First-principles data

PBEsol+DMFT at 600 K, paramagnetic gives LiMnAs (space group Fddd) (double counting: following, kelvin: 600) a paramagnet's gap by DMFT of 1.3 eV, a paramagnet's largest lasting local moment along one axis by DMFT of 4.6 μB and a largest instantaneous local moment along one axis by DMFT of 4.67 μB.
PBEsol+DMFT at 600 K with a fixed double counting, paramagnetic gives MgCoZn (space group Imma, No. 74) a paramagnet's gap by DMFT of 0.0 eV, a mass enhancement by DMFT of 2.1, an electronic heat capacity coefficient γ by DMFT, per formula unit of 29.9 mJ/(mol K²), a largest instantaneous local moment along one axis by DMFT of 1.42 μB and a paramagnet's largest lasting local moment along one axis by DMFT of 0.6 μB.